DFT results

Q: What does r2SCAN+D3(BJ)-ATM give for C12H16CdN2O8 [#12]?
A: The cell volume V (Z = 2) is 740.1 Å³ and the volume per atom is 9.489 Å³.

Task: estimate the DFT (PBEsol) result for Mg5SnSTeSe4 [Cm].
Answer: cell volume V 524.6 Å³ and number of formula units Z 2

Q: What does DFT (PBE) give for gallium aluminum antimonide (GaAl3Sb4) [#160]?
A: The cell volume V (hexagonal axes) is 724.8 Å³, the number of formula units Z is 3 and the volume per atom is 30.20 Å³.

Task: estimate the SevenNet-0 (machine-learned potential) result for strontium scandium tantalum oxide (Sr2ScTaO6) [#123].
Answer: cell volume V (Z = 1) 136.6 Å³